Simulation summary

According to DFT (PBEsol), ordered Na0.25Li0.75NbO3 (#5) has a unit-cell volume (40 atoms) of 483.5 Å³.
At the MACE-MPA-0 (machine-learned potential) level, Pb2 Se3 Sn1 (#164) shows a unit-cell volume of 176.1 Å³ and a number of atoms in the cell of 6.
At the HSE06 hybrid DFT level, HfZrNi2Si4 (P4mm) shows a unit cell volume of 119.3 Å³, a number of formula units Z of 1 and a volume per atom of 14.92 Å³.
At the MACE-MPA-0 (machine-learned potential) level, Nb2CrSi6 (C222) shows a unit cell volume (Z = 2) of 249.3 Å³ and a volume per atom of 13.85 Å³.